formula & space group & method & result \\
\hline
Ba2CaIrO6 & Fm-3m & DFT-r2SCAN & conventional cell volume 586.0 Å³; number of formula units Z 4 \\
ordered In0.25Ga0.75As & Pmm2 & DFT-r2SCAN & conventional cell volume 192.7 Å³; number of atoms in the cell 8 \\
Ag2NiSnS4 & I-4 & PET-OMat-S (machine-learned potential) & conventional cell volume 359.3 Å³; number of atoms in the cell 16 \\
Ir2AuZn3 & P2/m & DFT-r2SCAN & conventional cell volume 84.45 Å³; number of atoms in the cell 6 \\
SrCaAsCl & R3m & DFT-PBEsol & conventional cell volume (hexagonal axes) 336.4 Å³; number of formula units Z 3; volume per atom 28.03 Å³ \\
Cs2TaSI5 & I4mm & r2SCAN+rVV10+SOC & conventional cell volume 725.5 Å³; number of formula units Z 2 \\
Pb3Sn2S2Te3 & R3m & PET-OMat-S (machine-learned potential) & conventional cell volume (hexagonal axes, 30 atoms) 929.5 Å³ \\
LaHfZrIr2 & I-4m2 & DFT-r2SCAN & conventional cell volume 226.2 Å³; number of atoms in the cell 10; volume per atom 22.62 Å³ \\
Zr2Nb2Fe4As3P & Pm & DFT-PBEsol & conventional cell volume (12 atoms) 166.3 Å³ \\
Co3NiSi8 & C2/m & GFN1-xTB (tight binding) & conventional cell volume 333.4 Å³; number of atoms in the cell 24 \\
MgAl3GeN5 & C222_1 & DFT-r2SCAN & conventional cell volume (40 atoms) 436.0 Å³; volume per atom 10.90 Å³ \\
NiAl2 & P2_1/m & DFT-PBEsol & conventional cell volume 79.84 Å³; number of formula units Z 2 \\
NbWRh3Co3 & P-4m2 & SevenNet-0 (machine-learned potential) & conventional cell volume 107.8 Å³; number of formula units Z 1; volume per atom 13.48 Å³ \\
InBP2 & P3m1 & SevenNet-0 (machine-learned potential) & conventional cell volume (Z = 1) 70.13 Å³ \\
Ga2PAs & P3m1 & SevenNet-0 (machine-learned potential) & conventional cell volume 88.83 Å³; number of atoms in the cell 4 \\
ScPS4 & P-1 & r2SCAN+rVV10 & conventional cell volume 263.5 Å³; number of formula units Z 2 \\
Ag2PS3 & P21/c & r2SCAN+rVV10 & conventional cell volume (72 atoms) 1484 Å³ \\
rhombohedral BiAlO3 & R3c & r2SCAN+rVV10 & conventional cell volume (hexagonal axes) 329.4 Å³; number of atoms in the cell 30 \\
LaAgPt2Tl2 & Cccm & PET-OMAD-S (machine-learned potential) & conventional cell volume (Z = 4) 516.5 Å³ \\
Ru2GeSi & P21 & DFT-r2SCAN & conventional cell volume (8 atoms) 109.3 Å³; volume per atom 13.66 Å³ \\
3R-CuRhO2 & - & DFT-r2SCAN & conventional cell volume (hexagonal axes) 141.1 Å³; number of formula units Z 3; volume per atom 11.76 Å³ \\
GeSi3 & C2/m & MACE-MPA-0 (machine-learned potential) & conventional cell volume 337.2 Å³; number of formula units Z 4 \\
Sr2Mg(BO3)2 & R-3m & DFT-r2SCAN & conventional cell volume (hexagonal axes, Z = 3) 371.9 Å³; volume per atom 11.27 Å³ \\
HgCuO & P2_1/m & MACE-MPA-0 (machine-learned potential) & conventional cell volume 216.6 Å³; number of atoms in the cell 12 \\
β1-Ni3Si & - & DFT-PBEsol & conventional cell volume 41.48 Å³; number of formula units Z 1 \\
LaCu2Zn2 & I4/mmm & DFT-r2SCAN & conventional cell volume 181.0 Å³; number of formula units Z 2 \\
LaScHfPt2 & F222 & DFT-r2SCAN & conventional cell volume (Z = 4) 458.0 Å³ \\
pyrite-type MgTe2 & Pa-3 & PET-OMAD-S (machine-learned potential) & conventional cell volume (Z = 4) 342.6 Å³ \\
CsF & F-43m & PET-OMat-S+D3(BJ) (machine-learned potential) & conventional cell volume (8 atoms) 286.2 Å³; volume per atom 35.77 Å³ \\
Pd4GeSi3 & Pm & revPBE & conventional cell volume 126.4 Å³; number of atoms in the cell 8 \\
ordered W0.5Mo0.5Sb & P-6m2 & DFT-PBE & conventional cell volume 80.12 Å³; number of atoms in the cell 4; volume per atom 20.03 Å³ \\
Ni7AuIn4 & P2/m & SevenNet-l3i5 (machine-learned potential) & conventional cell volume (Z = 1) 174.7 Å³ \\